Within r2SCAN, Y2MgZrO6 in P21/c (at 300 K) is found to have a median MFP of heat-carrying phonons of 26 nm, a median group velocity of heat-carrying phonons of 3.5 km/s and a median τ_ph (heat carriers) of 6.3 ps.

Mg6MnO8 in Fm-3m (at 300 K) was studied in r2SCAN+U, where its median MFP of heat-carrying phonons equals 44 nm, its median group velocity of heat-carrying phonons equals 5.2 km/s and its median τ_ph (heat carriers) equals 8.4 ps.

Within r2SCAN, scheelite ScVO₄ (temp. 300 K) is found to have a median MFP of heat-carrying phonons of 7.6 nm, a median group velocity of heat-carrying phonons of 3.5 km/s and a median τ_ph (heat carriers) of 2.0 ps.

Within r2SCAN, KBPO₄F in Cc, no. 9 (temp. 300 K) is found to have a median MFP of heat-carrying phonons of 3.7 nm, a median group velocity of heat-carrying phonons of 2.7 km/s and a median τ_ph (heat carriers) of 1.6 ps.

Within r2SCAN+rVV10, ordered Mg₀.₅Cd₀.₅Te in Cm, no. 8 (temp. 300 K) is found to have a median MFP of heat-carrying phonons of 130 nm, a median group velocity of heat-carrying phonons of 1.7 km/s and a median τ_ph (heat carriers) of 71 ps.

ordered W₀.₅Mo₀.₅TeSe in P-6m2, no. 187 (temp. 600 K) was studied in r2SCAN+rVV10, where its median MFP of heat-carrying phonons equals 47 nm, its median group velocity of heat-carrying phonons equals 2.4 km/s and its median τ_ph (heat carriers) equals 18 ps.

ordered Hg₀.₂₅Cd₀.₇₅Te in P-4m2, no. 115 (temp. 300 K) was studied in r2SCAN+rVV10, where its median MFP of heat-carrying phonons equals 15 nm, its median group velocity of heat-carrying phonons equals 1.5 km/s and its median τ_ph (heat carriers) equals 9.2 ps.

ZnInGaSe₃S in P1, no. 1 (temp. 300 K) was studied in r2SCAN+rVV10, where its median MFP of heat-carrying phonons equals 100 nm, its median group velocity of heat-carrying phonons equals 2.1 km/s and its median τ_ph (heat carriers) equals 41 ps.